At the DFT-r2SCAN level, monoclinic BaCuBS3 (space group C2/m) shows an electron effective mass along b of 0.25 m_0, an effective electron mass at 11° to the ab-plane normal of 2.2 m_0 and an electron effective mass in a direction tilted 11 degrees from the a axis of 2.7 m_0. According to DFT-r2SCAN, monoclinic Ba5(AsO4)3S (space group P21/m) has a m_e* along a of 3.1 m_0 and an electron effective mass along b of 7.8 m_0. According to DFT-r2SCAN, orthorhombic Ga3PSe3 (space group Pmn21) has a m_e* along a of 0.15 m_0, an electron effective mass along c of 0.19 m_0 and an electron effective mass along b of 0.25 m_0. At the r2SCAN+U level, triclinic Sr10Co2Fe3Mo5O30 (space group P-1) shows an effective mass m_n* for electrons 13° away from [111] of 2.9 m_0, an effective mass m_n* for electrons 20° away from [1−10] of 5.7 m_0 and an effective electron mass at 20° to the ab-plane normal of 17 m_0. At the r2SCAN+rVV10 level, monoclinic LaBiCl6 (space group C2/m) shows an effective mass m_n* for electrons 2° away from [10−1] of 1.1 m_0, an effective mass m_n* for electrons 2° away from [101] of 3.7 m_0 and an electron effective mass along b of 13 m_0. At the r2SCAN+U level, monoclinic Na3FeIn2O6 (space group C2/m) shows an electron effective mass along b of 0.78 m_0, a m_e* along a of 0.90 m_0 and an effective electron mass along c* of 2.5 m_0. According to r2SCAN+U, Fe2PaTiO6 (space group P1) has an effective mass m_n* for electrons 10° away from [1−10] of 18 m_0 and an effective mass m_n* for electrons 9° away from [01−1] of 29 m_0. According to r2SCAN+rVV10, orthorhombic KB5O6(OH)4·2H2O (space group Aea2) has an electron effective mass along c of 0.57 m_0, an electron effective mass along b of 0.57 m_0 and a m_e* along a of 0.66 m_0. At the DFT-r2SCAN level, triclinic ZnSnP2O7 (space group P-1) shows an effective mass m_n* for electrons 21° away from [11−1] of 1.5 m_0, an electron effective mass m* along a direction tilted 14° from the reciprocal axis b* of 2.8 m_0 and a m_e* (19° from [001]) of 5.7 m_0. At the r2SCAN+rVV10 level, triclinic C9H9NO5S (space group P-1) shows a m_e* along a of 2.8 m_0 and an effective mass m_n* for electrons 13° away from [011] of 25 m_0. At the r2SCAN+rVV10 level, rhombohedral CuSe3I (space group R-3m) shows an electron eff. mass (ab plane) of 0.44 m_0 and an electron effective mass along c of 0.58 m_0. At the DFT-r2SCAN level, triclinic Ca4HfN4 (space group P-1) shows an effective mass m_n* for electrons 9° away from [1−10] of 0.38 m_0, an effective mass m_n* for electrons 14° away from [111] of 0.43 m_0 and an effective mass m_n* for electrons 11° away from [11−1] of 0.58 m_0. At the DFT-r2SCAN level, tetragonal Cu4ZrSe4 (space group I-42m) shows an electron eff. mass (ab plane) of 0.36 m_0 and an electron effective mass along c of 6.2 m_0. According to r2SCAN+rVV10, monoclinic C6H10CdCl4N2 (space group P21/c) has a m_e* (8° from [001]) of 0.79 m_0, an electron effective mass along b of 0.95 m_0 and an effective mass of conduction electrons along a direction inclined 8° to the reciprocal lattice vector a* of 2.9 m_0. At the DFT-r2SCAN level, trigonal Ca2SnS3 (space group P-3m1) shows an electron eff. mass (ab plane) of 0.34 m_0 and an electron effective mass along c of 1.3 m_0. At the r2SCAN+rVV10 level, TbHI2 (space group R3m) shows an electron eff. mass (ab plane) of 1.2 m_0 and an electron effective mass along c of 0.47 m_0. According to r2SCAN+rVV10, InI2 (space group Pnna) has an electron effective mass along b of 0.44 m_0, a m_e* along a of 0.45 m_0 and an electron effective mass along c of 0.48 m_0. At the r2SCAN+rVV10 level, tetragonal Cd4TeSeS2 (space group I-42m) shows an electron eff. mass (ab plane) of 0.13 m_0 and an electron effective mass along c of 0.12 m_0. At the DFT-r2SCAN level, LaZn3As3 (space group Pnma) shows an electron effective mass along c of 0.27 m_0, an electron effective mass along b of 0.29 m_0 and a m_e* along a of 0.58 m_0. According to DFT-r2SCAN, monoclinic BaInF5 (space group C2/c) has an electron effective mass along c of 0.61 m_0, a conduction-band effective mass along the bc-plane normal of 0.64 m_0 and an electron effective mass along b of 0.69 m_0. At the DFT-r2SCAN level, tetragonal Cd2SnSiP4 (space group I-4) shows an electron eff. mass (ab plane) of 0.15 m_0 and an electron effective mass along c of 0.22 m_0. At the r2SCAN+rVV10 level, C5H4O4 (space group Cmcm) shows an electron effective mass along b of 4.2 m_0, a m_e* along a of 4.9 m_0 and an electron effective mass along c of 5.8 m_0. At the r2SCAN+U level, orthorhombic NaMnPO4 (space group Cmcm) shows an electron effective mass along b of 0.48 m_0, an electron effective mass along c of 0.48 m_0 and a m_e* along a of 0.49 m_0. According to DFT-r2SCAN, tetragonal RuOF (space group P42/m) has an electron eff. mass (ab plane) of 7.9 m_0 and an electron effective mass along c of 12 m_0. At the DFT-r2SCAN level, monoclinic BaZrMoN4 (space group P21/m) shows an electron effective mass along b of 0.80 m_0, an effective mass m_n* for electrons 10° away from [10−1] of 1.3 m_0 and an effective mass m_n* for electrons 5° away from [101] of 4.9 m_0. At the r2SCAN+rVV10 level, monoclinic C20H12F4N2 (space group P21/c) shows an electron effective mass along b of 2.3 m_0 and a m_e* along a of 34 m_0. At the r2SCAN+rVV10 level, monoclinic BaSn3S4 (space group Pm) shows an electron effective mass along b of 0.20 m_0, an effective mass of conduction electrons along a direction inclined 12° to the reciprocal lattice vector a* of 0.35 m_0 and a m_e* (12° from [001]) of 2.4 m_0. At the DFT-r2SCAN level, orthorhombic PbAsO2Cl (space group P212121) shows an electron effective mass along b of 1.1 m_0, a m_e* along a of 1.8 m_0 and an electron effective mass along c of 2.5 m_0. At the r2SCAN+U level, orthorhombic Li2TlCrF8 (space group Cmmm) shows a m_e* along a of 0.57 m_0, an electron effective mass along c of 0.86 m_0 and an electron effective mass along b of 1.4 m_0. At the DFT-r2SCAN level, trigonal Ba3Pb2ThO9 (space group P-3m1) shows an electron eff. mass (ab plane) of 0.26 m_0 and an electron effective mass along c of 0.43 m_0. At the DFT-r2SCAN level, orthorhombic AgPtRhO4 (space group Imma) shows an electron effective mass along b of 0.71 m_0, a m_e* along a of 0.75 m_0 and an electron effective mass along c of 1.2 m_0. According to r2SCAN+rVV10, hexagonal CsCeSeS (space group P-6m2) has an electron eff. mass (ab plane) of 1.5 m_0 and an electron effective mass along c of 1.1 m_0.